Simulation summary

| compound | symmetry | method | result |
|---|---|---|---|
| orthorhombic HfBi | Cmcm | r2SCAN+rVV10 | conventional cell volume (Z = 12) 582.7 Å³ |
| trigonal Ba2NiOsO6 | P-3m1 | PBE+U | conventional cell volume (30 atoms) 413.1 Å³; volume per atom 13.77 Å³ |
| trigonal Li6PbSi | P3m1 | DFT (PBEsol) | conventional cell volume 134.6 Å³; number of formula units Z 1 |
| V2N | P-3m1 | DFT (PBEsol) | conventional cell volume (3 atoms) 30.81 Å³; volume per atom 10.27 Å³ |
| HgZn3 | R-3m | r2SCAN meta-GGA | conventional cell volume (hexagonal axes) 204.7 Å³; number of formula units Z 3; volume per atom 17.06 Å³ |
| tetragonal ditantalum boride | I4/mcm | r2SCAN meta-GGA | conventional cell volume (Z = 4) 163.0 Å³ |
| rhombohedral indium sulfide | R-3c | HSEsol | conventional cell volume (hexagonal axes, Z = 6) 646.2 Å³ |
| trigonal WNbS2Se2 | P3m1 | rev-vdW-DF2 | conventional cell volume 119.2 Å³; number of formula units Z 1 |
| hcp copper | - | MEAM (force field) | conventional cell volume 23.61 Å³; number of atoms in the cell 2 |
| rhombohedral Bi4Se3 | R-3m | r2SCAN+D4 | conventional cell volume (hexagonal axes) 1309 Å³; number of atoms in the cell 42 |
| orthorhombic hafnium pentatelluride | Cmcm | r2SCAN+D3(BJ) | conventional cell volume 803.2 Å³; number of formula units Z 4 |
| monoclinic Al2InSe2S2 | Cm | r2SCAN+D3(BJ) | conventional cell volume 282.5 Å³; number of formula units Z 2 |
| Na2ScSbSe4 | P2/m | vdW-DF | conventional cell volume (Z = 1) 209.6 Å³ |
| cubic iron | Fm-3m | DFT (PBEsol) | conventional cell volume 39.53 Å³; number of atoms in the cell 4 |
| orthorhombic Pd3Bi | Pmma | r2SCAN meta-GGA | conventional cell volume 276.3 Å³; number of atoms in the cell 16 |
| hexagonal Sb4As2Te3 | P-6m2 | r2SCAN+rVV10 | conventional cell volume (Z = 1) 287.0 Å³ |